DFT results

Crystal; Space group; Method; Result
LaAuZn2Ge; Imm2, orthorhombic; r²SCAN; "electrons per atom (filled shells, Zn 3d) 10; band centre from the Fermi level (filled shells, Zn 3d) -7.48 eV; electrons per atom (filled shells, Ge 4s) 1.5; band centre from the Fermi level (filled shells, Ge 4s) -8.75 eV; electrons per atom (filled shells, Ge 4p) 3.5; band centre from the Fermi level (filled shells, Ge 4p) -2.85 eV"
Li3Ni2F7; Cmc21, orthorhombic; r²SCAN+U; "electrons per atom (filled shells, Ni 3d) 8.2; band centre from the valence band top (filled shells, Ni 3d) -1.61 eV; electrons per atom (filled shells, F 2p) 5.8; band centre from the valence band top (filled shells, F 2p) -2.98 eV"
AgP3S6; P2/c, monoclinic; r²SCAN+rVV10; "electrons per atom (filled shells, Ag 4d) 9.9; band centre from the valence band top (filled shells, Ag 4d) -2.93 eV; electrons per atom (filled shells, P 3p) 2.9; electrons per atom (filled shells, S 3p) 4.4; band centre from the valence band top (filled shells, S 3p) -3.11 eV"
ordered Rb0.5Na0.5Hg2; P6/mmm, hexagonal; r²SCAN; "electrons per atom (filled shells, Rb 4p) 6.0; band centre from the Fermi level (filled shells, Rb 4p) -12.53 eV; electrons per atom (filled shells, Hg 5d) 10; band centre from the Fermi level (filled shells, Hg 5d) -7.50 eV"
BaAgIn2; R3m, rhombohedral; r²SCAN; "electrons per atom (filled shells, Ba 5p) 6.0; band centre from the Fermi level (filled shells, Ba 5p) -14.04 eV; electrons per atom (filled shells, Ag 4d) 9.8; band centre from the Fermi level (filled shells, Ag 4d) -5.11 eV; electrons per atom (filled shells, In 5s) 1.4; band centre from the Fermi level (filled shells, In 5s) -5.15 eV"
Ti6Pd7Al16; Fm-3m, cubic; r²SCAN; "electrons per atom (filled shells, Ti 3d) 2.9; band centre from the Fermi level (filled shells, Ti 3d) -1.43 eV; electrons per atom (filled shells, Pd 4d) 9.3; band centre from the Fermi level (filled shells, Pd 4d) -4.79 eV; electrons per atom (filled shells, Al 3p) 2.3; band centre from the Fermi level (filled shells, Al 3p) -3.94 eV"
Sc3Ru2Ge; P4/mmm, tetragonal; r²SCAN; "electrons per atom (filled shells, Sc 3d) 1.9; band centre from the Fermi level (filled shells, Sc 3d) -2.06 eV; electrons per atom (filled shells, Ru 4d) 7.5; band centre from the Fermi level (filled shells, Ru 4d) -2.00 eV; electrons per atom (filled shells, Ge 4s) 1.4; band centre from the Fermi level (filled shells, Ge 4s) -8.94 eV"
Al2SnOCl6; P21/c, monoclinic; r²SCAN+rVV10; "electrons per atom (filled shells, Al 3p) 0.8; band centre from the valence band top (filled shells, Al 3p) -3.37 eV; electrons per atom (filled shells, Sn 5s) 1.9; band centre from the valence band top (filled shells, Sn 5s) -3.95 eV; electrons per atom (filled shells, Sn 5p) 1.1; band centre from the valence band top (filled shells, Sn 5p) -2.56 eV"
Ni3Pt; Cmcm; r²SCAN; "electrons per atom (filled shells, Ni 3d) 8.8; band centre from the Fermi level (filled shells, Ni 3d) -2.14 eV; electrons per atom (filled shells, Pt 5d) 9.0; band centre from the Fermi level (filled shells, Pt 5d) -4.17 eV"
Cu4AgSb; F-43m, cubic; r²SCAN; "electrons per atom (filled shells, Cu 3d) 9.8; band centre from the Fermi level (filled shells, Cu 3d) -2.91 eV; electrons per atom (filled shells, Ag 4d) 9.9; band centre from the Fermi level (filled shells, Ag 4d) -5.01 eV; electrons per atom (filled shells, Sb 5s) 1.8; band centre from the Fermi level (filled shells, Sb 5s) -9.51 eV"
HfGa2Al6; C2/m, monoclinic; r²SCAN; "electrons per atom (filled shells, Al 3p) 2.0; band centre from the Fermi level (filled shells, Al 3p) -4.32 eV"
AgBi2S3Cl; P21/m; r²SCAN; "electrons per atom (filled shells, Ag 4d) 9.9; band centre from the valence band top (filled shells, Ag 4d) -3.07 eV; electrons per atom (filled shells, Bi 6s) 2.0; band centre from the valence band top (filled shells, Bi 6s) -10.29 eV; electrons per atom (filled shells, Bi 6p) 2.1; electrons per atom (filled shells, S 3p) 4.7"
Na5SiAs3; P21/c, monoclinic; r²SCAN; "electrons per atom (filled shells, Si 3p) 2.5; electrons per atom (filled shells, As 4s) 1.7; band centre from the valence band top (filled shells, As 4s) -9.73 eV; electrons per atom (filled shells, As 4p) 4.4; band centre from the valence band top (filled shells, As 4p) -1.59 eV"
Rh4IrCu; C2/m, monoclinic; r²SCAN; "electrons per atom (filled shells, Rh 4d) 8.2; band centre from the Fermi level (filled shells, Rh 4d) -3.05 eV; electrons per atom (filled shells, Ir 5d) 7.8; band centre from the Fermi level (filled shells, Ir 5d) -3.45 eV; electrons per atom (filled shells, Cu 3d) 9.7; band centre from the Fermi level (filled shells, Cu 3d) -2.84 eV"
C14H16CuF6N8O6S2; P-1; r²SCAN+rVV10; "electrons per atom (filled shells, F 2p) 5.1; band centre from the valence band top (filled shells, F 2p) -6.51 eV"
Rb8H3Cl4F; R-3m; r²SCAN+rVV10; "electrons per atom (filled shells, F 2p) 5.8; band centre from the valence band top (filled shells, F 2p) -2.79 eV"
YNiBC; P4/nmm, tetragonal; r²SCAN; "electrons per atom (filled shells, Y 4d) 1.9; electrons per atom (filled shells, Ni 3d) 8.8; band centre from the Fermi level (filled shells, Ni 3d) -2.36 eV; electrons per atom (filled shells, B 2p) 2.6; electrons per atom (filled shells, C 2p) 3.3; band centre from the Fermi level (filled shells, C 2p) -2.87 eV"
Rb2NaAcCl6; P21/c, monoclinic; r²SCAN+rVV10; "electrons per atom (filled shells, Rb 4p) 6.0; band centre from the valence band top (filled shells, Rb 4p) -8.09 eV; electrons per atom (filled shells, Ac 6d) 1.6; electrons per atom (filled shells, Ac 5f) 0.5; band centre from the valence band top (filled shells, Ac 5f) -0.61 eV; electrons per atom (filled shells, Cl 3p) 5.6"
Y3ScC2Se2; P3m1, trigonal; r²SCAN; "electrons per atom (filled shells, Y 4d) 1.9; electrons per atom (filled shells, Sc 3d) 1.6; band centre from the valence band top (filled shells, Sc 3d) -2.28 eV; electrons per atom (filled shells, C 2p) 3.5; band centre from the valence band top (filled shells, C 2p) -1.33 eV; electrons per atom (filled shells, Se 4p) 4.7"
LaRhPdSnAs; P4/nmm, tetragonal; r²SCAN; "electrons per atom (filled shells, La 5d) 2.1; band centre from the Fermi level (filled shells, La 5d) -2.54 eV; electrons per atom (filled shells, La 4f) 0.2; band centre from the Fermi level (filled shells, La 4f) -1.87 eV; electrons per atom (filled shells, Rh 4d) 8.3; band centre from the Fermi level (filled shells, Rh 4d) -2.87 eV"
Fe2P2O7; P-1, triclinic; r²SCAN+U; "electrons per atom (filled shells, Fe 3d) 6.2; band centre from the valence band top (filled shells, Fe 3d) -3.22 eV; electrons per atom (filled shells, P 3p) 0.9; band centre from the valence band top (filled shells, P 3p) -6.87 eV; electrons per atom (filled shells, O 2p) 4.9; band centre from the valence band top (filled shells, O 2p) -4.70 eV"
LiTl2HgCl5; Cmc21, orthorhombic; r²SCAN+rVV10; "electrons per atom (filled shells, Tl 6s) 1.9; band centre from the valence band top (filled shells, Tl 6s) -3.14 eV; electrons per atom (filled shells, Tl 6p) 0.8; electrons per atom (filled shells, Hg 5d) 10; band centre from the valence band top (filled shells, Hg 5d) -5.95 eV; electrons per atom (filled shells, Cl 3p) 5.5"
ZrMoP; P-62m, hexagonal; r²SCAN; "electrons per atom (filled shells, Zr 4d) 3.1; band centre from the Fermi level (filled shells, Zr 4d) -2.63 eV; electrons per atom (filled shells, Mo 4d) 5.5; band centre from the Fermi level (filled shells, Mo 4d) -2.15 eV; electrons per atom (filled shells, P 3p) 3.6; band centre from the Fermi level (filled shells, P 3p) -4.53 eV"
TaIr4Al5; P4/mmm, tetragonal; r²SCAN; "electrons per atom (filled shells, Ta 5d) 4.2; band centre from the Fermi level (filled shells, Ta 5d) -2.53 eV; electrons per atom (filled shells, Ir 5d) 8.2; band centre from the Fermi level (filled shells, Ir 5d) -4.09 eV; electrons per atom (filled shells, Al 3p) 2.2; band centre from the Fermi level (filled shells, Al 3p) -5.26 eV"